| Compound | Space group | Theory | Remark | MLIP activation barrier E_a for H2O dissociation from the gas phase at MLIP-optimized geometries [eV] |
|---|---|---|---|---|
| trigonal Ca2Th4P5(0001) surface | P-3m1 | PET-MAD, on structures that it relaxed and DFT didn't | on (0001), with the saddle 0.63 eV below the gas | 0.00 |